Calculated properties

compound & space group & functional & unit cell volume (Z = 6) [Å³] \\
\hline
ScGaO3 & P63cm & DFT (r2SCAN) & 328.8 \\